{"compound": "AlCo2Fe2NbSnZr", "space_group": "P-4m2", "system": "double counting: fixed, bands: r2scan, kelvin: 600", "method": "r2SCAN+DMFT at 600 K with a fixed double counting", "smaller of the magnetic-ion shares of the valence and conduction band edge states in DMFT, taken as 0 when no gap exists or a wide band sets it [%]": 0.00}